Simulation summary

| Formula | Symmetry | Theory | Gap slope with pressure [meV/GPa] | Calculated gap slope with log volume [eV] | Calculated least direct gap slope with log volume [eV] | Log moment slope with log volume | Hydrostatic bulk modulus [GPa] |
|---|---|---|---|---|---|---|---|
| Ag1 Ni1 O8 S2 | No. 12 | r2SCAN+U | 3.3 | -0.20 | 0.18 | -0.06 | 61.1 |